{"compound": "HInLi₃", "space_group": "Pm3̄m", "method": "DFT-PBE", "cell volume [Å³]": 71.85, "number of atoms in the cell": 5, "volume per atom [Å³]": 14.37}
{"compound": "Hf₂SeTe₅", "space_group": "Pm", "method": "rVV10", "conventional cell volume [Å³]": 231.7, "number of formula units Z": 1}
{"compound": "AgIn₄LaS₈", "space_group": "R3m", "method": "LC-ωPBE", "unit cell volume (hexagonal axes) [Å³]": 985.4, "number of atoms in the cell": 42}
{"compound": "LuNi5", "space_group": "P6/mmm", "method": "DFT-r2SCAN", "unit cell volume [Å³]": 77.46, "number of atoms in the cell": 6}
{"compound": "AlP₃Ta₈", "space_group": "P422", "method": "SevenNet-l3i5 (machine-learned potential)", "cell volume (12 atoms) [Å³]": 192.5}
{"compound": "Sc₃Si₄Zn₄", "space_group": "Immm", "method": "GAM", "unit cell volume [Å³]": 339.6, "number of atoms in the cell": 22}
{"compound": "Fe₃Ga₂Mn₃", "space_group": "Pmmm", "method": "DFT-r2SCAN", "cell volume V [Å³]": 104.5, "number of atoms in the cell": 8, "volume per atom [Å³]": 13.06}
{"compound": "Ni6Cd2CN", "space_group": "P4/mmm", "method": "DFT-r2SCAN", "conventional cell volume [Å³]": 111.5, "number of formula units Z": 1}
{"compound": "Na₅O₄Pb", "space_group": "Pmmn", "method": "DFT-r2SCAN", "cell volume V (20 atoms) [Å³]": 321.8}
{"compound": "Be₂PbSb₄Sn", "space_group": "I4̄", "method": "vdW-DF2", "unit cell volume (16 atoms) [Å³]": 508.7}
{"compound": "Br₃RbTl", "space_group": "P4mm", "method": "r2SCAN+rVV10", "unit cell volume (5 atoms) [Å³]": 186.9}
{"compound": "AsB₃GaN₃", "space_group": "P3m1", "method": "DFT-r2SCAN", "unit cell volume [Å³]": 73.38, "number of atoms in the cell": 8, "volume per atom [Å³]": 9.173}